First-principles data

Q: What does DFT-r2SCAN give for LaGa2Al (Cmcm, No. 63)?
A: The absorption of a small sphere in water (400 to 700 nm) is 13 μm²/μm³ and the absorption of a small sphere in water (700 to 1350 nm) is 3.2 μm²/μm³.

Task: estimate the RPA@PBEsol result for Fe5Ge (P-3m1, No. 164) (spins ferromagnetic) (remark: doubtful: it includes the strain energy of another functional's geometry).
Answer: energy of formation -0.04 eV per atom

Q: What does DFT-r2SCAN give for AgTaP2O6(P2O7) (P212121) (remark: without LO-TO splitting)?
A: The top optical phonon is 1336 cm⁻¹.

Q: What does DFT-r2SCAN give for Lu2CrThO8 (P-42m, No. 111) (temperature: 300)?
A: The lattice thermal conductivity in its best direction at 300 K by the Boltzmann equation in r2SCAN is 6.61 W/(m K), the mean lattice thermal conductivity with one isotope of each element at 300 K by the Boltzmann equation in r2SCAN is 5.27 W/(m K), the share of the heat-carrying phonons' scattering that is by four-phonon collisions at 300 K by the Boltzmann equation in r2SCAN is 11.1 %, the free path beyond which half of the heat is carried at 300 K by the Boltzmann equation in r2SCAN is 24.8 nm, the lattice thermal conductivity along a at 300 K by the Boltzmann equation in r2SCAN is 6.61 W/(m K) and the lattice thermal conductivity along b at 300 K by the Boltzmann equation in r2SCAN is 6.61 W/(m K).